At the r2SCAN+rVV10 level, Ga2MgTe4 (R-3m) shows a net moment of 0.00 μB/atom.